When AlHg2CuS4 in I-4 is calculated with r²SCAN+D4, the computed band gap is 0.54 eV.